According to r²SCAN, MoPt2-type VPt2 has a unit cell volume of 87.30 Å³ and a number of formula units Z of 2.
According to GGA-PBEsol, MgAg3B [P63/mmc] has a cell volume (10 atoms) of 152.6 Å³.
At the r²SCANh level, B4 In1 Li1 O10 Sr2 [P2_1/c] shows a cell volume V of 811.4 Å³, a number of formula units Z of 4 and a volume per atom of 11.27 Å³.
According to r²SCAN, Mg1 Pd1 Sn1 [F-43m] has a cell volume V of 250.0 Å³ and a number of atoms in the cell of 12.
At the GGA-PBE level, C5 Nb4 W1 [R-3m] shows a conventional cell volume (hexagonal axes) of 332.8 Å³ and a number of formula units Z of 3.
At the HISS+SOC level, YZr4TiGe4 [P4/m] shows a volume of the unit cell of 194.3 Å³ and a number of formula units Z of 1.
At the r²SCAN level, Cr1 Mn1 S3 Tl1 [P2_1/m] shows a unit-cell volume of 261.0 Å³ and a number of atoms in the cell of 12.
At the r²SCAN level, Ba2MgAs2 [Cmc21] shows a volume of the conventional unit cell (Z = 4) of 655.1 Å³ and a volume per atom of 32.76 Å³.
At the SCAN+rVV10 level, Mg1 Te1 [Cmc2_1] shows a unit cell volume (Z = 4) of 266.9 Å³.
At the r²SCAN-L level, Sc2Cd [P63/mmc] shows a unit cell volume (6 atoms) of 136.4 Å³ and a volume per atom of 22.74 Å³.
According to optB86b-vdW, Ag1 Cd1 Ti1 Zn1 [P4mm] has a volume of the unit cell (Z = 1) of 67.63 Å³.
According to r²SCAN+U, Cs1 F8 Rb2 U1 [I-4m2] has a cell volume (24 atoms) of 486.2 Å³.
At the GGA-PBEsol level, Al1 Bi3 Mo4 N12 [C2] shows a cell volume V (Z = 2) of 571.0 Å³.
At the r²SCAN+rVV10 level, SnZnSeTe [P63mc] shows a conventional cell volume (Z = 2) of 237.8 Å³ and a volume per atom of 29.73 Å³.
According to r²SCAN, B2 Be1 Si2 [P6_3mc] has a unit cell volume (10 atoms) of 106.5 Å³.
At the GFN1-xTB (tight binding) level, Ge1 Si1 [P6_3/mmc] shows a cell volume of 74.33 Å³ and a number of atoms in the cell of 4.
At the WC level, Rb2NaLiBr4 [P4mm] shows a unit-cell volume (8 atoms) of 269.1 Å³.
At the GGA-PBEsol level, Al1 Ga1 In2 N4 [Cmmm] shows a unit-cell volume of 177.0 Å³ and a number of formula units Z of 2.
According to GGA-PBEsol, HgTe [F-43m] has a cell volume (Z = 4) of 275.9 Å³.
According to GGA-PBE, bcc Na has a unit cell volume of 72.57 Å³ and a number of atoms in the cell of 2.
At the SevenNet-0 (machine-learned potential) level, SmSeF [R-3m] shows a unit cell volume (hexagonal axes) of 415.1 Å³ and a number of formula units Z of 6.
According to r²SCAN+U, rhombohedral perovskite LaCuO3 has a volume of the conventional unit cell (hexagonal axes) of 346.2 Å³, a number of formula units Z of 6 and a volume per atom of 11.54 Å³.
According to PET-OMat-S (machine-learned potential), Ce2 Ni1 Si3 [P-6m2] has a volume of the unit cell of 115.1 Å³ and a number of formula units Z of 1.
According to r²SCAN, iridarsenite (IrAs2) has a unit cell volume of 212.1 Å³ and a number of formula units Z of 4.